Computed values

PBE run on AlAuC2N4 in C2/m finished: conventional cell volume (Z = 2) = 196.6 Å³
PET-MAD-S 1.6 (machine-learned potential) run on GaInSc2Sr2 in Imma finished: conventional cell volume = 726.7 Å³, number of formula units Z = 4